First-principles data

Rb8Zr6GeBr20 (space group Fm-3m, no. 225) by r2SCAN+rVV10 => shortest Zr–Ge bond length 2.49 Å, shortest Zr–Br bond length 2.78 Å, shortest Rb–Br bond length 3.13 Å